gamma-nickel orthosilicate by BEEF-vdW (remark: in its own antiferromagnetic order) → total magnetic moment 0.00 μB/formula unit
CoPd5 in Cmmm, #65 by optB88-vdW+SOC → net magnetic moment 3.65 μB/formula unit